First-principles data

La4O4Se2S (Amm2), (100) surface, ending in half a plane of LaO over Se | r²SCAN | out-of-plane displacement of outer lanthanum atoms (positive away from the slab centre): -0.13 Å | out-of-plane displacement of outer oxygen atoms (positive away from the slab centre): -0.20 Å
Sr6YGa(BO3)6 (R-3, No. 148), (3-2-12) facet, O-terminated, with O and 2 O beneath | r²SCAN | out-of-plane displacement of outer oxygen atoms (positive away from the slab centre): -1.52 Å
antiperovskite Ni3InN, (111) facet, terminated by half a plane of N, with Ni3In beneath | r²SCAN | out-of-plane displacement of outer nitrogen atoms (positive away from the slab centre): -0.35 Å
Mg2GaPN4 (Pmn21, No. 31), (010) facet, terminated by 2 Mg, with 2 N beneath | r²SCAN | out-of-plane displacement of outer magnesium atoms (positive away from the slab centre): -0.18 Å